Computed values

formula & symmetry & case & theory & result \\
\hline
sellaite (MgF2) & - & Sc_Mg & r2SCAN with HSE06 band edges & ZPL (h⁺ capture at q = 0) 7.72 eV \\
Mg2TiO4 & P4122 & Ti on Mg's site, site 4a at 0 0.25 0 & r2SCAN with HSE06 band edges & ZPL (h⁺ capture at q = +1) 3.79 eV; lattice relaxation energy for hole capture by the +1 charge state 0.87 eV; average vibrational quantum for hole capture by a center of charge +1 76 meV; lower bound to the Huang-Rhys S factor for hole capture at a centre in charge state +1 11.4; classical hole capture barrier (q = +1) 2.44 eV; free-to-bound emission peak (radiative hole capture, initial q = +1) 2.92 eV \\